Computed values

formula	symmetry	system	functional	remark	result
Pd5Ag2As	I4/mmm	-	r2SCAN	-	D_calc 10.91 g/cc; ⟨dNN⟩ 2.695 angstrom; unit-cell edge length a 4.249 angstrom; cell length c 13.87 angstrom; ⟨dNN⟩ (As site, 12-fold coordination) 2.771 angstrom
amorphous Hf56Ta44 oxide	-	-	r2SCAN+rVV10	a learned potential made the glass	constant-volume specific heat (harmonic approximation, 500 K) 0.330 J/g·K; constant-volume specific heat (harmonic approximation, 600 K) 0.342 J/g·K
Pd9AgBi2	P4/mmm, tetragonal	-	r2SCAN	-	number of electrons in occupied 4d states per Pd atom 9.4; occupied Pd 4d band centre relative to EF -2.43 eV; number of electrons in occupied 4d states per Ag atom 9.8; occupied Ag 4d band centre relative to EF -4.10 eV; number of electrons in occupied 6s states per Bi atom 1.7; occupied Bi 6s band centre relative to EF -11.16 eV
Y3LiNiCuAl3	P-6, hexagonal	-	MS2	-	DOS within ~0.2 eV of EF 0.812 states/eV per atom
MgCd2S2Te	P3m1, trigonal	at 6 GPa	PET-OMAD-S (machine-learned potential)	-	minimum optical phonon frequency ω_min at the Γ point (imaginary modes negative) 23.80 cm^-1
Rb2PdI2Cl4	I4/mmm, tetragonal	-	r2SCAN+rVV10 shifted to the HSE06 gap	-	direct absorption edge (α = 10 μm⁻¹) 1.70 eV; η_max of an ideal 0.5 μm thick solar cell (direct transitions only) 23.0 %
YCu3Ge	P4mm, tetragonal	-	r2SCAN	-	DOS within ~0.2 eV of EF 0.445 states/eV per atom; direction-averaged ωp 5.625 eV; bare in-plane plasma frequency ωp,ab 5.307 eV; c-axis Drude plasma frequency 6.213 eV; mean ρ0 × λ over crystal directions 11.20 10⁻¹⁶ Ω m²; basal-plane resistivity scaling figure of merit (ρ0λ) 11.55 10⁻¹⁶ Ω m²
BiPd2F11	I4/mcm, tetragonal	-	r2SCAN	-	energy above the convex hull 10 meV/atom; atomisation energy per atom 3.15 eV atom⁻¹; D_calc 5.30 g/cc; SOC-corrected formation energy -1.668 eV atom⁻¹